Simulation summary

PET-OMat-S (machine-learned potential) gives orthorhombic InGa₃As₃Sb (space group Pmm2) a unit cell volume (8 atoms) of 213.4 Å³.
PBEsol predicts that gamma''-NbNi3 (space group I4/mmm) has a unit cell volume of 95.14 Å³ and a number of formula units Z of 2.
r2SCAN gives tetragonal Sc₅CN₄ (space group I4/m) a unit cell volume of 232.8 Å³, a number of atoms in the cell of 20 and a volume per atom of 11.64 Å³.
vdW-DF2 gives hexagonal BaTiAs₂ (space group P6₃/mmc) a unit cell volume of 216.7 Å³ and a number of atoms in the cell of 8.
PET-OMAD-S (machine-learned potential) predicts that hexagonal Na₂LiSb (space group P6₃mc) has a unit cell volume of 206.1 Å³ and a number of atoms in the cell of 8.
PET-OMat-S (machine-learned potential) predicts that tetragonal ordered Zn₀.₅Hg₀.₅Se (space group P4̄m2) has a unit cell volume of 216.3 Å³ and a number of atoms in the cell of 8.
PBE gives ZrC (space group R3m) a unit cell volume (hexagonal axes, Z = 15) of 489.8 Å³ and a volume per atom of 16.33 Å³.
r2SCAN gives orthorhombic Ca₂NiRuSn₄ (space group Amm2) a unit cell volume (Z = 2) of 348.8 Å³.
rev-vdW-DF2 gives hexagonal Ti₂V₃CN₄ (space group P6̄m2) a unit cell volume (10 atoms) of 91.70 Å³ and a volume per atom of 9.170 Å³.
r2SCAN predicts that tetragonal CuHf₂P₃ (space group P4̄m2) has a unit cell volume of 98.44 Å³ and a number of atoms in the cell of 6.
PBE predicts that monoclinic TiHfCo₂Si₂ (space group P2₁/m) has a unit cell volume (12 atoms) of 165.1 Å³.
r2SCAN+rVV10 gives laurionite-type Ba(OH)I a unit cell volume (16 atoms) of 393.4 Å³.
r2SCAN predicts that tetragonal Zr₄Ti₄SiGe₃ (space group I4mm) has a unit cell volume (24 atoms) of 432.1 Å³.
LDA gives orthorhombic Zr₃NbCN₃ (space group Amm2) a unit cell volume of 184.6 Å³, a number of formula units Z of 2 and a volume per atom of 11.53 Å³.
MACE-MPA-0 (machine-learned potential) gives ZrSiGeO6 (space group P2) a unit cell volume of 168.0 Å³ and a number of formula units Z of 1.
r2SCAN gives orthorhombic Sb₂O₅ (space group Ima2) a unit cell volume (Z = 4) of 471.5 Å³.
AM05 gives Nb6GaPt (space group Pm-3) a unit cell volume (8 atoms) of 135.7 Å³.
PBEsol predicts that trigonal HfCrTiN₃ (space group P3m1) (remark: not the ground state) has a unit cell volume (Z = 1) of 58.09 Å³.
BEEF-vdW predicts that monoclinic ZrWSn₂S₈ (space group C2/m) has a unit cell volume of 584.8 Å³ and a number of atoms in the cell of 24.
MACE-MPA-0 (machine-learned potential) predicts that tetragonal La₂CoAlO₆ (space group P4/mmm) has a unit cell volume (10 atoms) of 113.2 Å³.
HSE06 gives tetragonal Y₂GaAlC (space group P4/mmm) a unit cell volume (Z = 1) of 95.96 Å³ and a volume per atom of 19.19 Å³.
r2SCAN+D3(BJ) predicts that monoclinic W₄Se₃STe₄ (space group Cm) has a unit cell volume of 557.6 Å³, a number of formula units Z of 2 and a volume per atom of 23.23 Å³.
HSE06 predicts that tetragonal Mn₂IrCo₂PtAl₂ (space group P4̄m2) has a unit cell volume (8 atoms) of 107.9 Å³.
PBE predicts that rhombohedral V₁₃Fe₈Al₉ (space group R3m) has a unit cell volume (hexagonal axes, 90 atoms) of 1171 Å³ and a volume per atom of 13.01 Å³.